Computed values

compound & space group & method & remark & result \\
\hline
In5 Mg12 Zn2 & C2/m & r2SCAN & - & maximum ρλ over the transport axes 23.0 ×10⁻¹⁶ Ω m² \\
In7 Pt3 & Im$\bar{3}$m & r2SCAN & - & highest lattice vibrational frequency 197 1/cm; first moment of the normalized phonon density of states 107 1/cm; Debye temperature θ$_D$ from the average phonon frequency 205 K; maximum phonon gap 0 1/cm; ZPE 19.9 meV per atom; isochoric specific heat capacity (298 K) 0.175 J/g·K \\
NbN on CdSe(0001) & - & r2SCAN with HSE06 band edges & this method failed a lab check: a barrier's change between two contacts on one III–V crystal; this method failed a lab check: a barrier's change between two nitrides or other such compounds on Si or Ge & electron barrier height -0.06 eV; hole barrier height 1.48 eV \\
As2 O10 Sr1 V2 & P2$_1$2$_1$2$_1$ & r2SCAN+U & - & vanadium 3d occupation number per atom 2.9; occupied V 3d band center relative to the valence band maximum -3.27 eV; arsenic 4s occupation number per atom 0.5; occupied As 4s band center relative to the valence band maximum -9.58 eV; arsenic 4p occupation number per atom 1.2; occupied As 4p band center relative to the valence band maximum -5.90 eV \\